1. ordered LiGe0.5Si0.5S2 in Pmn21: r2SCAN+SOC valence spin splitting 0.00 meV, conduction spin splitting 0.00 meV
2. C8H12Cl3N5Os in C2/c: r2SCAN+rVV10 energy above hull 285 meV/atom, cohesive energy 4.51 eV/atom, density 2.47 g/cm³, formation energy with spin-orbit coupling -0.156 eV/atom
3. RbY3F10 in Fm-3m, at 600 kelvin: DFT (r2SCAN) lattice thermal conductivity 1.8 W/(m K), isotopically pure lattice thermal conductivity 1.8 W/(m K), lattice thermal conductivity in 100 nm grains 1.6 W/(m K), lattice thermal diffusivity 0.62 mm²/s, isochoric heat capacity 2.87 MJ/(m³ K), heat capacity weighted anharmonic linewidth percent of frequency 6.2
4. MgAu in contact with SiGe(001): DFT (r2SCAN) interface energy 0.86 J/m²
5. BiInV2O8 in P-3m1: DFT (r2SCAN) r2SCAN gap without the coupling 3.15 eV
6. Sc2As in P4/nmm: hybrid DFT (HSE06) computed band gap 0.0 eV
7. InAs0.5625P0.4375/InP interface, pseudomorphic on In0.6875Al0.3125As(001): HSE06+SOC electron barrier from the first layer into the second 0.263 eV, hole barrier from the first layer into the second 0.244 eV, computed first layer's gap 0.753 eV, computed second layer's gap 1.259 eV
8. LiCuAu2 in P4/mmm: DFT (r2SCAN) nearest neighbours (Cu–Au) 2.68 Å, nearest neighbours (Li–Au) 2.68 Å
9. ScHf3N5 in Cm, non-spin-polarized: DFT (r2SCAN) density 9.32 g/cm³, cohesive energy 7.13 eV/atom
10. Y3InO6 in Cmc21, at 600 kelvin: DFT (r2SCAN) cubic forces at classical thermal displacements percent of harmonic 23, four phonon percent of heat carrying phonons scattering 16, tunnelling percent of conductivity 34
11. LaPtSi2 in Cmcm: PBEsol+SOC resistivity at 300 K (a) 18 μΩ cm, resistivity at 300 K (b) 47 μΩ cm, resistivity at 300 K (c) 20 μΩ cm
12. EuAg7GaSn3Te4Se8 in P1: r2SCAN+rVV10 volume 29 Å³ per atom